DFT results

Task: estimate the a thermal average over PBEsol's bands (fitted to HSE06's, with spin-orbit coupling) result for zinc-blende CdSe [F-43m].
Answer: holes' conductivity mass on HSE06's bands 0.711 mₑ

Task: estimate the DFT (r2SCAN) result for monoclinic ScYZr [C2/m].
Answer: energy of formation 0.10 eV/atom

Q: What does DFT (r2SCAN) give for trigonal AlFe8Ta3 [P3m1]?
A: The computed band gap with spin-orbit coupling is 0.00 eV.

Q: What does r2SCAN+U give for orthorhombic F6K2NaTi [Immm]?
A: The electrons per atom (filled shells, K 3p) is 6.0, the band centre from the valence band top (filled shells, K 3p) is -14.28 eV, the electrons per atom (filled shells, Ti 3d) is 2.0, the band centre from the valence band top (filled shells, Ti 3d) is -3.86 eV, the electrons per atom (filled shells, F 2p) is 5.7 and the band centre from the valence band top (filled shells, F 2p) is -5.77 eV.

Q: What does DFT (r2SCAN) give for rhombohedral Pd3Sc2Sn2 [R3m]?
A: The wavelength (dip in reflectance) is 480 nm and the reflectance (dip in reflectance) is 37 %.

Task: estimate the DFT (r2SCAN) result for trigonal Ba3Ce2O9Pu [P-3m1].
Answer: net moment 0.27 μB/atom

Task: estimate the DFT (r2SCAN) result for orthorhombic Ag2Ca2Sn3 [Cmcm].
Answer: computed band gap 0.00 eV

Task: estimate the DFT (r2SCAN) result for tetragonal CoSc4 [I4_1/amd].
Answer: permittivity at 633 nm (ε1) 2.5 and permittivity at 633 nm (ε2) 18

Q: What does DFT (r2SCAN) give for Cu3Zn2 [R-3m]?
A: The width of hyperbolic range is 0.00 eV and the mean interband ε2 from 800 to 2500 nm is 17.

Task: estimate the DFT (r2SCAN) result for monoclinic Pd4Pt2Zn [C2/m].
Answer: plasma frequency 3.74 eV, rms Fermi velocity 2.62 ×10⁵ m/s, resistivity times mean free path 11.1 ×10⁻¹⁶ Ω m², lowest plasma frequency 3.46 eV, highest plasma frequency 3.96 eV and resistivity times mean free path along best axis 9.08 ×10⁻¹⁶ Ω m²

Q: What does derived from AMSET without the carriers' screening of phonons (r2SCAN's bands fitted to HSE06's, with spin-orbit coupling), and from the phonons' Boltzmann equation (r2SCAN) give for ilmenite sodium bismuthate(V)?
A: The peak figure of merit with electrons at 900 K for the lattice scaled from 300 K is 0.121.

Q: What does DFT (PBEsol) give for orthorhombic CuTiZr [Cmmm]?
A: The density is 6.666 g/cm³, the mean distance to the nearest neighbour is 2.745 Å, the lattice constant a is 4.310 Å, the lattice constant b is 10.90 Å, the lattice constant c is 4.299 Å and the mean distance from the Zr site to its 12 nearest neighbours is 2.917 Å.

Task: estimate the r2SCAN+rVV10 result for amorphous Si59Ba18P16Ge7 oxide (remark: a learned potential made the glass).
Answer: density 3.010 g/cm³, Young's modulus 44.233 GPa, mean coordination of the cations 4.638, mean bond length 1.964 Å and formation energy -2.850 eV/atom

Q: What does r2SCAN+rVV10 with HSE06 band edges give for an interstitial hydrogen atom in chalcopyrite In0.5Al0.5As (under the most favorable growth conditions for the defect)?
A: The formation energy with Fermi level in mid gap is 1.90 eV.

Q: What does r2SCAN+rVV10 give for amorphous Si13.3Al12.4B12.4La4.7O29.7N27.4 (remark: a learned potential made the glass)?
A: The mean Born charge (Al) is 2.78 e, the mean Born charge (B) is 2.00 e, the mean Born charge (La) is 3.97 e, the mean Born charge (N) is -2.26 e, the mean Born charge (O) is -1.96 e and the mean Born charge (Si) is 3.21 e.

Task: estimate the DFT (r2SCAN) result for trigonal Ag6ClF3Mo2O7 [P3m1].
Answer: gap slope with pressure -1.9 meV/GPa, computed gap slope with log volume 0.13 eV and hydrostatic bulk modulus 69.8 GPa

Q: What does r2SCAN+rVV10 give for orthorhombic Bi2OSr3 [Cmcm]?
A: The bulk modulus is 39 GPa.

Task: estimate the r2SCAN+SOC result for electron transport in alpha-PbO2-type stannic oxide.
Answer: Seebeck coefficient at 300 K (doping 1e+18 per cm³) -294 μV/K, Seebeck coefficient at 300 K (doping 1e+19 per cm³) -121 μV/K and Seebeck coefficient at 300 K (doping 1e+20 per cm³) -31 μV/K

Q: What does r2SCAN+U give for monoclinic CrLiNiO8P2 [Pc] (remark: the magnetic order is undecided)?
A: The largest atomic moment is 2.44 μB, the magnetisation is 0.09 T and the lead of parallel spins over the best other order is -10 meV per magnetic atom.

Task: estimate the r2SCAN+rVV10 result for orthorhombic LiPaPb2S5 [Cmc2_1].
Answer: nearest neighbours (Li–S) 2.37 Å, nearest neighbours (Pa–S) 2.60 Å and nearest neighbours (Pb–S) 2.77 Å

Q: What does DFT (r2SCAN) give for monoclinic bismuth(III) sulfate [C2/c]?
A: The static permittivity is 19.4.

Q: What does rVV10 give for trigonal HfTe4V [P-3m1] (superlattice, 1/1 stacking)?
A: The density of states within about 0.4 eV of the Fermi level is 0.623 states/eV per atom, the spin polarisation near the Fermi level is 55.72 %, the shear modulus (Hill average) is 14.50 GPa, the Young's modulus (Hill average) is 37.91 GPa, the elastic constant C11 is 60.25 GPa and the elastic constant C12 is 31.05 GPa.

Task: estimate the DFT (r2SCAN) result for pyrite titania.
Answer: mean electronic relative permittivity 8.617, long-wavelength refractive index (mean over directions) 2.936 and birefringence (extraordinary less ordinary index) 0.000
In experiments on TiO2 (anatase, I41/amd), the refractive index is 2.554 (at 589 nm). In experiments on TiO2 (phase not stated), the size of the birefringence is 0.287 (single crystal). In experiments on TiO2 (rutile, P42/mnm), the electronic permittivity is 7.3 (square of refractive index).

Task: estimate the DFT (r2SCAN) result for orthorhombic NbPTc [Pnma].
Answer: reflectance (450 nm) 56 %, reflectance (550 nm) 55 %, reflectance (633 nm) 55 % and reflectance (650 nm) 55 %